Simulation summary

DFT (PBEsol) run on V4Mo3Rh in P4/mmm, #123 finished: conventional cell volume (8 atoms) = 111.1 Å³, volume per atom = 13.89 Å³
DFT (LDA) run on Lu2Fe3NiB4C2 in C222, #21 finished: conventional cell volume = 242.8 Å³, number of atoms in the cell = 24
DFT (r2SCAN) run on inverse spinel magnesium indium oxide in Imma, #74 finished: conventional cell volume = 350.8 Å³, number of formula units Z = 4
mBEEF run on Zr3Pd in Pm-3n, #223 finished: conventional cell volume = 161.7 Å³, number of formula units Z = 2, volume per atom = 20.21 Å³
MACE-MPA-0 (machine-learned potential) run on Na6O2ClI in P4/mmm, #123 finished: conventional cell volume = 206.6 Å³, number of formula units Z = 1
SevenNet-l3i5 (machine-learned potential) run on Tl12NFBr8 in P4/m, #83 finished: conventional cell volume (22 atoms) = 772.3 Å³
DFT (LDA) run on Li2BaSnO4 in I-42m, #121 finished: conventional cell volume = 214.7 Å³, number of formula units Z = 2, volume per atom = 13.42 Å³
SevenNet-l3i5 (machine-learned potential) run on SnGe4Se5 in Immm, #71 finished: conventional cell volume = 479.2 Å³, number of formula units Z = 2
B3PW91 run on CsNaLiSb in R3m, #160 finished: conventional cell volume (hexagonal axes, 12 atoms) = 468.6 Å³
DFT (LDA) run on ZrMoSi4 in P2, #3 finished: conventional cell volume (Z = 3) = 259.0 Å³
DFT (PBEsol) run on Sn4Si3C in Cm, #8 finished: conventional cell volume = 385.6 Å³, number of atoms in the cell = 16
DFT (PBEsol) run on Y2PdAg in P4/mmm, #123 finished: conventional cell volume (4 atoms) = 87.48 Å³
r2SCAN+D4 run on (SBr2Cl)(SO3Cl) in P-1, #2 finished: conventional cell volume (18 atoms) = 408.6 Å³
rev-vdW-DF2 run on Ni6BBi2 in Fm-3m, #225 finished: conventional cell volume = 475.7 Å³, number of formula units Z = 4
DFT (PBEsol) run on Sr2Ta2O7 (strontium pyrotantalate) in Cmc21, #36 finished: conventional cell volume = 613.3 Å³, number of formula units Z = 4
PET-OMat-S (machine-learned potential) run on NiAs-type chromium arsenide in P63/mmc, #194 finished: conventional cell volume = 65.90 Å³, number of atoms in the cell = 4
DFT (r2SCAN) run on In3GaO6 in Ia-3, #206 finished: conventional cell volume = 980.8 Å³, number of formula units Z = 8
DFT (r2SCAN) run on Co2Ni4B in P2/c, #13 finished: conventional cell volume (28 atoms) = 278.0 Å³
DFT (r2SCAN) run on Cs2Gd4Cu4S9 in C2/m finished: conventional cell volume (38 atoms) = 875.9 Å³
CHGNet 0.3.0 (machine-learned potential) run on Pt8Cu3AgGa4 in Immm, #71 finished: conventional cell volume = 471.8 Å³, number of atoms in the cell = 32
r2SCAN+rVV10 run on FeZrCl6 in P-31c, #163 finished: conventional cell volume = 391.7 Å³, number of formula units Z = 2
DFT (r2SCAN) run on YCu2 in Imma, #74 finished: conventional cell volume = 212.0 Å³, number of atoms in the cell = 12
DFT (LDA) run on BaMn2Sb2 in I4/mmm finished: conventional cell volume = 239.1 Å³, number of formula units Z = 2
DFT (r2SCAN) run on Cs2HgZn2GeTe6 in C2/c finished: conventional cell volume = 3633 Å³, number of formula units Z = 8